DFT results

Ba3Sb2S7 (C2/c) was studied in r2SCAN+rVV10, where its F_vib(50 K) equals 30 meV/atom, its F_vib(100 K) equals 25 meV/atom, its F_vib(200 K) equals 3 meV/atom, its F_vib(298 K) equals -30 meV/atom, its F_vib(600 K) equals -173 meV/atom and its F_vib(1000 K) equals -423 meV/atom. Within r2SCAN, In3AlN4 (Cm) is found to have a F_vib(50 K) of 70 meV/atom, a F_vib(100 K) of 68 meV/atom, a F_vib(200 K) of 58 meV/atom, a F_vib(298 K) of 42 meV/atom, a F_vib(600 K) of -44 meV/atom and a F_vib(1000 K) of -212 meV/atom. TiSnO4 (I41md) was studied in r2SCAN, where its F_vib(50 K) equals 70 meV/atom, its F_vib(100 K) equals 69 meV/atom, its F_vib(200 K) equals 62 meV/atom, its F_vib(298 K) equals 47 meV/atom, its F_vib(600 K) equals -32 meV/atom and its F_vib(1000 K) equals -193 meV/atom. MnIn2Cr2S6 (C2/m) was studied in r2SCAN, where its F_vib(50 K) equals 34 meV/atom, its F_vib(100 K) equals 31 meV/atom, its F_vib(200 K) equals 15 meV/atom, its F_vib(298 K) equals -13 meV/atom, its F_vib(600 K) equals -138 meV/atom and its F_vib(1000 K) equals -364 meV/atom. CaLuO(BO3) (Pnma) was studied in r2SCAN, where its F_vib(50 K) equals 83 meV/atom, its F_vib(100 K) equals 81 meV/atom, its F_vib(200 K) equals 73 meV/atom, its F_vib(298 K) equals 57 meV/atom, its F_vib(600 K) equals -23 meV/atom and its F_vib(1000 K) equals -182 meV/atom. Within r2SCAN, Fe5Al8 (I-43m) is found to have a F_vib(50 K) of 47 meV/atom, a F_vib(100 K) of 45 meV/atom, a F_vib(200 K) of 33 meV/atom, a F_vib(298 K) of 13 meV/atom, a F_vib(600 K) of -91 meV/atom and a F_vib(1000 K) of -287 meV/atom. Within r2SCAN, BaGa2B2O7 (Cmcm) is found to have a F_vib(50 K) of 91 meV/atom, a F_vib(100 K) of 90 meV/atom, a F_vib(200 K) of 81 meV/atom, a F_vib(298 K) of 65 meV/atom, a F_vib(600 K) of -13 meV/atom and a F_vib(1000 K) of -169 meV/atom. SrC2-II was studied in r2SCAN, where its F_vib(50 K) equals 71 meV/atom, its F_vib(100 K) equals 68 meV/atom, its F_vib(200 K) equals 53 meV/atom, its F_vib(298 K) equals 28 meV/atom, its F_vib(600 K) equals -84 meV/atom and its F_vib(1000 K) equals -287 meV/atom. CuGaTeSe (I212121) was studied in r2SCAN+rVV10, where its F_vib(50 K) equals 26 meV/atom, its F_vib(100 K) equals 21 meV/atom, its F_vib(200 K) equals -3 meV/atom, its F_vib(298 K) equals -37 meV/atom, its F_vib(600 K) equals -185 meV/atom and its F_vib(1000 K) equals -442 meV/atom. Within r2SCAN, Nb3Te (Pm-3n) is found to have a F_vib(50 K) of 31 meV/atom, a F_vib(100 K) of 28 meV/atom, a F_vib(200 K) of 11 meV/atom, a F_vib(298 K) of -17 meV/atom, a F_vib(600 K) of -146 meV/atom and a F_vib(1000 K) of -377 meV/atom. Within r2SCAN, chalcopyrite ZnGeP2 (I-42d) is found to have a F_vib(50 K) of 45 meV/atom, a F_vib(100 K) of 43 meV/atom, a F_vib(200 K) of 30 meV/atom, a F_vib(298 K) of 7 meV/atom, a F_vib(600 K) of -103 meV/atom and a F_vib(1000 K) of -306 meV/atom. HfFeSi (Pnma) was studied in r2SCAN, where its F_vib(50 K) equals 43 meV/atom, its F_vib(100 K) equals 40 meV/atom, its F_vib(200 K) equals 27 meV/atom, its F_vib(298 K) equals 4 meV/atom, its F_vib(600 K) equals -109 meV/atom and its F_vib(1000 K) equals -315 meV/atom. SrMgSn (Pnma) was studied in r2SCAN, where its F_vib(50 K) equals 24 meV/atom, its F_vib(100 K) equals 18 meV/atom, its F_vib(200 K) equals -6 meV/atom, its F_vib(298 K) equals -42 meV/atom, its F_vib(600 K) equals -194 meV/atom and its F_vib(1000 K) equals -457 meV/atom. SrAl2As2O7 (R32) was studied in r2SCAN, where its F_vib(50 K) equals 74 meV/atom, its F_vib(100 K) equals 72 meV/atom, its F_vib(200 K) equals 62 meV/atom, its F_vib(298 K) equals 45 meV/atom, its F_vib(600 K) equals -42 meV/atom and its F_vib(1000 K) equals -212 meV/atom. Within r2SCAN, K3Si(NO3)F6 (P63/mmc) is found to have a F_vib(50 K) of 70 meV/atom, a F_vib(100 K) of 67 meV/atom, a F_vib(200 K) of 53 meV/atom, a F_vib(298 K) of 31 meV/atom, a F_vib(600 K) of -71 meV/atom and a F_vib(1000 K) of -260 meV/atom. Within r2SCAN+rVV10, Al2Si2O5(OH)4 (Cc) is found to have a F_vib(50 K) of 146 meV/atom, a F_vib(100 K) of 146 meV/atom, a F_vib(200 K) of 141 meV/atom, a F_vib(298 K) of 132 meV/atom, a F_vib(600 K) of 76 meV/atom and a F_vib(1000 K) of -45 meV/atom. Ba2RhO4 (I41/acd) was studied in r2SCAN, where its F_vib(50 K) equals 46 meV/atom, its F_vib(100 K) equals 44 meV/atom, its F_vib(200 K) equals 29 meV/atom, its F_vib(298 K) equals 6 meV/atom, its F_vib(600 K) equals -105 meV/atom and its F_vib(1000 K) equals -311 meV/atom. Within r2SCAN, TbBS3 (Pna21) is found to have a F_vib(50 K) of 55 meV/atom, a F_vib(100 K) of 53 meV/atom, a F_vib(200 K) of 38 meV/atom, a F_vib(298 K) of 16 meV/atom, a F_vib(600 K) of -92 meV/atom and a F_vib(1000 K) of -292 meV/atom. Zr3Zn3C (Fd-3m) was studied in r2SCAN, where its F_vib(50 K) equals 38 meV/atom, its F_vib(100 K) equals 36 meV/atom, its F_vib(200 K) equals 19 meV/atom, its F_vib(298 K) equals -7 meV/atom, its F_vib(600 K) equals -129 meV/atom and its F_vib(1000 K) equals -349 meV/atom. Within r2SCAN, BaZn(CN2)2 (Pbca) is found to have a F_vib(50 K) of 99 meV/atom, a F_vib(100 K) of 96 meV/atom, a F_vib(200 K) of 85 meV/atom, a F_vib(298 K) of 66 meV/atom, a F_vib(600 K) of -22 meV/atom and a F_vib(1000 K) of -190 meV/atom. Within r2SCAN, ordered Cr3Ga0.5Al0.5 (Pm-3) is found to have a F_vib(50 K) of 37 meV/atom, a F_vib(100 K) of 35 meV/atom, a F_vib(200 K) of 20 meV/atom, a F_vib(298 K) of -4 meV/atom, a F_vib(600 K) of -122 meV/atom and a F_vib(1000 K) of -337 meV/atom. FeZr6Cl14 (Cmce) was studied in r2SCAN+rVV10, where its F_vib(50 K) equals 35 meV/atom, its F_vib(100 K) equals 31 meV/atom, its F_vib(200 K) equals 13 meV/atom, its F_vib(298 K) equals -15 meV/atom, its F_vib(600 K) equals -143 meV/atom and its F_vib(1000 K) equals -372 meV/atom. Within r2SCAN, ZnBeSe2 (Pmn21) is found to have a F_vib(50 K) of 43 meV/atom, a F_vib(100 K) of 40 meV/atom, a F_vib(200 K) of 24 meV/atom, a F_vib(298 K) of -1 meV/atom, a F_vib(600 K) of -119 meV/atom and a F_vib(1000 K) of -333 meV/atom. CaNbF6 (P-1) was studied in r2SCAN, where its F_vib(50 K) equals 44 meV/atom, its F_vib(100 K) equals 40 meV/atom, its F_vib(200 K) equals 23 meV/atom, its F_vib(600 K) equals -126 meV/atom and its F_vib(1000 K) equals -345 meV/atom.